- Ni₂TeS₆ (space group P-31m): GGA-PBEsol unit-cell volume 149.8 Å³, number of formula units Z 1
- LaNiGa (space group P4/nmm): r²SCAN unit-cell volume 127.7 Å³, number of formula units Z 2
- HfSnO4 (space group I41/amd): LDA unit-cell volume 300.4 Å³, number of formula units Z 4
- YAg₅Sb (space group P4/mmm): SevenNet-0 (machine-learned potential) (remark: doubtful: it relaxed to a cell whose proportions differ from the given one's by over 8%) unit-cell volume (Z = 1) 154.9 Å³, volume per atom 22.13 Å³
- MnAs₂ (space group Pnnm): r²SCAN unit-cell volume 111.0 Å³, number of formula units Z 2
- YMoN3 (space group C2/c): PET-MAD-S 1.6 (machine-learned potential) unit-cell volume (Z = 8) 600.0 Å³
- Na₉Pb₄ (space group Cmcm): r²SCAN+rVV10 unit-cell volume 1489 Å³, number of atoms in the cell 52, volume per atom 28.63 Å³
- BaMgPH (space group P4/nmm): HSE06 unit-cell volume 175.9 Å³, number of formula units Z 2, volume per atom 21.99 Å³